Computed values

According to SevenNet-0+D3(BJ) (machine-learned potential), ScNbO₄ [P2₁/c] has a unit cell volume of 145.6 Å³ and a number of formula units Z of 2.
At the r²SCAN level, TbCu₂Ga₃ [P6/mmm] shows a volume of the unit cell of 96.72 Å³, a number of atoms in the cell of 6 and a volume per atom of 16.12 Å³.
According to LDA, Cd4ZnSe2Te3 [R3m] has a cell volume (hexagonal axes, 30 atoms) of 897.1 Å³.
At the vdW-DF-cx level, Ti [Fm-3m] shows a cell volume V of 67.41 Å³ and a number of atoms in the cell of 4.
According to r2SCAN+D3(BJ), C₁₈H₁₄O₂Te₂ [P1̄] has a unit cell volume of 417.0 Å³ and a number of atoms in the cell of 36.
At the HISS level, Mn₂Co₃Ga [Cmmm] (remark: doubtful: it relaxed to a cell whose proportions differ from the given one's by over 8%) shows a conventional cell volume (Z = 2) of 167.1 Å³.
At the r²SCAN level, ordered Rb₀.₅Li₀.₅Cl [Cmcm] shows a cell volume of 428.6 Å³ and a number of atoms in the cell of 16.
According to rev-vdW-DF2, CuAg₃Br₂Cl₆ [Cm] has a volume of the conventional unit cell of 584.0 Å³, a number of formula units Z of 2 and a volume per atom of 24.33 Å³.